First-principles data

compound	theory	result
zircon-type ErVO₄	optB86b-vdW	volume of the unit cell (24 atoms) 313.0 Å³; volume per atom 13.04 Å³
B2 VRu	r2SCAN+SOC	conventional cell volume 26.63 Å³; number of atoms in the cell 2